Calculated properties

With r²SCAN+U, we obtain for Cu3Mn2O8 in #2 an energy above the convex hull of 190 meV atom⁻¹ and a theoretical density of 4.72 g/cc.

With r²SCAN+U, we obtain for Rb2CrCl5·H2O in #62 an energy above the convex hull of 0.0 meV atom⁻¹ and a theoretical density of 2.81 g/cc.

Calculations on Bi3F5O2 in #62 with DFT-r2SCAN yield an energy above the convex hull of 16 meV atom⁻¹, a crystal binding energy relative to isolated atoms of 3.91 eV/atom, a theoretical density of 8.52 g/cc and a formation energy with SOC of -2.053 eV/atom.

With r²SCAN+U+rVV10, we obtain for Cl5K2Ni in #107 an energy above the convex hull of 88 meV atom⁻¹ and a theoretical density of 2.47 g/cc.

With r²SCAN+U, we obtain for Ga2O8V3 in #15 an energy above the convex hull of 27 meV atom⁻¹ and a theoretical density of 4.98 g/cc.

With DFT-r2SCAN, we obtain for Tl3Y2CrS6 in C2/m an energy above the convex hull of 51 meV atom⁻¹, a crystal binding energy relative to isolated atoms of 4.37 eV/atom, a theoretical density of 5.88 g/cc and a formation energy with SOC of -1.353 eV/atom.

With DFT-r2SCAN, we obtain for Sr2RhTaO6 in I4/m an energy above the convex hull of 0.0 meV atom⁻¹, a crystal binding energy relative to isolated atoms of 6.15 eV/atom, a theoretical density of 7.37 g/cc and a formation energy with SOC of -2.748 eV/atom.

Calculations on CsNiPuS3 in Cmcm with r²SCAN+rVV10 yield an energy above the convex hull of 0.0 meV atom⁻¹, a crystal binding energy relative to isolated atoms of 4.61 eV/atom, a theoretical density of 5.76 g/cc and a formation energy with SOC of -1.504 eV/atom.

Calculations on Cl6K2MgSn in #14 with r²SCAN+rVV10 yield an energy above the convex hull of 28 meV atom⁻¹, a crystal binding energy relative to isolated atoms of 3.45 eV/atom, a theoretical density of 2.70 g/cc and a formation energy with SOC of -1.950 eV/atom.

Calculations on O10Ru3Sr2 in #2 with DFT-r2SCAN yield an energy above the convex hull of 47 meV atom⁻¹, a crystal binding energy relative to isolated atoms of 5.07 eV/atom and a theoretical density of 5.75 g/cc.

Calculations on BaTe2 in #140 with r²SCAN+rVV10 yield an energy above the convex hull of 0.0 meV atom⁻¹, a crystal binding energy relative to isolated atoms of 3.84 eV/atom, a theoretical density of 5.63 g/cc and a formation energy with SOC of -1.427 eV/atom.

With r²SCAN+U, we obtain for F4MnZn in #15 an energy above the convex hull of 50 meV atom⁻¹ and a theoretical density of 4.68 g/cc.